Mn3Fe3Co2Ni4 (space group P4mm) was studied in r2SCAN meta-GGA, where its misfit strain for the best simple symmetry-preserving match to MgAl2O4(001) equals 0.90 %.